Computed values

K2Pt3O4 (space group R-3m) by r²SCAN -> volume of the unit cell (hexagonal axes) 503.3 Å³, number of atoms in the cell 27, volume per atom 18.64 Å³
Ir by GGA-PBE -> volume of the unit cell (4 atoms) 57.76 Å³
InBi3 (space group Im-3m) by r²SCAN+rVV10 -> volume of the unit cell (Z = 2) 256.3 Å³
LaPdGa2Al4 (space group P4/mmm) by r²SCAN+SOC -> volume of the unit cell 150.8 Å³, number of atoms in the cell 8
calcite-type FeBO3 by r²SCAN -> volume of the unit cell (hexagonal axes, Z = 6) 268.2 Å³
NbReSi4 (space group C2/m) by GGA-PBE -> volume of the unit cell (12 atoms) 166.5 Å³, volume per atom 13.87 Å³
Au2Al2STe3 (space group P1) by GGA-PBEsol -> volume of the unit cell 210.6 Å³, number of formula units Z 1
AlTe (space group Fm-3m) by PET-MAD-S 1.6 (machine-learned potential) -> volume of the unit cell 196.3 Å³, number of formula units Z 4